Simulation summary

GaInCo₆Sc₄ [#164] was studied in PBEsol, where its cell volume V equals 171.0 Å³ and its number of formula units Z equals 1.
Ti₄CN [#74] was studied in r2SCAN+rVV10, where its conventional cell volume (24 atoms) equals 306.0 Å³.
Within HSEsol, SnCd₃₁Se₂₄S₈ [#8] is found to have a cell volume V of 3475 Å³ and a number of atoms in the cell of 128.
InAgSSe [#24] was studied in MACE-MPA-0 (machine-learned potential), where its cell volume V equals 434.6 Å³ and its number of atoms in the cell equals 16.
CoRuSc₂ [#123] was studied in PET-OMAD-S (machine-learned potential), where its unit cell volume equals 60.88 Å³ and its number of formula units Z equals 1.
RbLaO(CO3) [P-6m2] was studied in PBEsol, where its unit-cell volume equals 111.8 Å³ and its number of formula units Z equals 1.
Cs2TlInI4 [P2/m] was studied in PET-OMat-S (machine-learned potential), where its unit cell volume equals 417.0 Å³, its number of formula units Z equals 1 and its volume per atom equals 52.12 Å³.
Within PBE, SnMg₂Cd [#216] is found to have a volume of the unit cell of 394.2 Å³ and a number of atoms in the cell of 16.
Within PBE, bunsenite (nickel(II) oxide) (remark: not the ground state; doubtful) is found to have a unit cell volume of 74.78 Å³ and a number of atoms in the cell of 8.
In3Al2P4Sb [R3m] was studied in GFN1-xTB (tight binding), where its unit-cell volume (hexagonal axes) equals 735.8 Å³ and its number of formula units Z equals 3.
Within PBE, LaBiGa2O6 [R3] is found to have a volume of the conventional unit cell (hexagonal axes) of 370.5 Å³ and a number of atoms in the cell of 30.
Within r2SCAN, tetragonal LLF is found to have a cell volume of 276.5 Å³ and a number of atoms in the cell of 24.
GaBP₂ [#160] was studied in r2SCAN, where its conventional cell volume (hexagonal axes) equals 189.7 Å³ and its number of formula units Z equals 3.
Within PBEsol, cadmium(II) oxide [#160] is found to have a conventional cell volume (hexagonal axes) of 293.7 Å³, a number of formula units Z of 9 and a volume per atom of 16.32 Å³.
CoTe5 [P2/m] was studied in HSE06 (remark: doubtful: it relaxed to a cell whose proportions differ from the given one's by over 8%), where its unit cell volume equals 179.8 Å³ and its number of atoms in the cell equals 6.
Within PBE, Zr₃HfO₈ [#121] is found to have a conventional cell volume of 276.2 Å³ and a number of formula units Z of 2.
InScYN₃ [#156] was studied in PET-OMat-S (machine-learned potential), where its unit cell volume equals 78.43 Å³ and its number of formula units Z equals 1.
Within r2SCAN, Ru₃NiSb₈ [#10] is found to have a volume of the conventional unit cell (12 atoms) of 257.4 Å³.
Within r2SCAN+rVV10, SnHgSeTe [#38] is found to have a unit cell volume (Z = 2) of 227.0 Å³ and a volume per atom of 28.37 Å³.
Within LAK, RuIrCo [P3m1] (remark: doubtful) is found to have a unit cell volume of 81.89 Å³ and a number of formula units Z of 2.
Within r2SCAN, Y₃S₂ [#164] is found to have a unit-cell volume of 120.6 Å³ and a number of atoms in the cell of 5.
AuCrTe2 [Cm] was studied in MACE-MPA-0 (machine-learned potential) (remark: not the ground state), where its volume of the unit cell equals 212.3 Å³, its number of atoms in the cell equals 8 and its volume per atom equals 26.54 Å³.
Within PET-MAD-S 1.6 (machine-learned potential), In2Al3P5 [R3m] is found to have a cell volume V (hexagonal axes) of 676.1 Å³ and a number of atoms in the cell of 30.
Within PET-MAD-S 1.6 (machine-learned potential), cubic titanium dihydride is found to have a conventional cell volume (12 atoms) of 86.66 Å³.
Ca3SiO5 [P-43m] was studied in BEEF-vdW, where its unit cell volume (9 atoms) equals 127.3 Å³.
Within PBEsol, ZnRh₂Ru [#65] is found to have a cell volume (8 atoms) of 107.3 Å³.
Within r2SCAN, ZrCu₂GeS₄ [#8] is found to have a unit cell volume of 296.8 Å³ and a number of formula units Z of 2.
Within PBEsol, AgPt₂Mg₆ [#164] is found to have a volume of the conventional unit cell (Z = 1) of 157.1 Å³.
CoNiGa2Ge [P3m1] was studied in PBE, where its unit cell volume (5 atoms) equals 70.50 Å³.
Within PET-OMat-S (machine-learned potential), ZrFe6Si6 [P6/mmm] (remark: not the ground state) is found to have a unit-cell volume of 160.4 Å³, a number of atoms in the cell of 13 and a volume per atom of 12.34 Å³.
PtMo [#51] was studied in PBEsol, where its conventional cell volume equals 59.50 Å³ and its number of formula units Z equals 2.
AgCd₂Nb [#123] was studied in r2SCAN, where its unit cell volume equals 74.60 Å³ and its number of atoms in the cell equals 4.